DFT results

Calculations on Rb2BiCo3F12 (rubidium bismuth cobalt fluoride) [C2/m] with r2SCAN+U yield a total spin mag. moment incl. SO coupling of 2.00 μB per formula unit.

With r²SCAN, we obtain for La8GaSn2 [C2/m] a total spin mag. moment incl. SO coupling of 0.77 μB per formula unit.

Calculations on RbBa2TeO6 [P21/c] with r²SCAN yield a total spin mag. moment incl. SO coupling of 1.00 μB per formula unit.

Calculations on V4GaC2Sb [P-6m2] with r²SCAN yield a total spin mag. moment incl. SO coupling of 1.00 μB per formula unit.

Calculations on K2IrCl6 (potassium iridium chloride) [Fm-3m] with r2SCAN+rVV10 yield a total spin mag. moment incl. SO coupling of 0.57 μB per formula unit.

Calculations on Sc6TaO12 (scandium tantalum oxide) [R-3] with r²SCAN yield a total spin mag. moment incl. SO coupling of 0.99 μB per formula unit.

Calculations on intermetallic Sc5Pb3 [P63/mcm] with r²SCAN yield a total spin mag. moment incl. SO coupling of 0.66 μB per formula unit.

With r²SCAN, we obtain for UB2C [R-3m] a total spin mag. moment incl. SO coupling of 0.67 μB per formula unit.

With r²SCAN, we obtain for ScHf5Si4 (scandium hafnium silicide) [P4/m] a total spin mag. moment incl. SO coupling of 0.28 μB per formula unit.

With r²SCAN, we obtain for Rb2Ta3MoO12 [R-3m] a total spin mag. moment incl. SO coupling of 1.00 μB per formula unit.

With r²SCAN, we obtain for intermetallic Ti5AuSn3 [Ima2] a total spin mag. moment incl. SO coupling of 0.75 μB per formula unit.

Calculations on Ta8O13(SO4)8 [R-3] with r²SCAN yield a total spin mag. moment incl. SO coupling of 2.00 μB per formula unit.

With r²SCAN, we obtain for Y4AuC2Bi [P-6m2] a total spin mag. moment incl. SO coupling of 0.74 μB per formula unit.

Calculations on Sr5Rh2Sb (strontium rhodium antimonide) [I4/mcm] with r²SCAN yield a total spin mag. moment incl. SO coupling of 0.63 μB per formula unit.

Calculations on TlV2(P2O7)2 [P-1] with r2SCAN+U yield a total spin mag. moment incl. SO coupling of 3.00 μB per formula unit.

Calculations on RaLa3Ni2O8 [Amm2] with r2SCAN+U yield a total spin mag. moment incl. SO coupling of 3.00 μB per formula unit.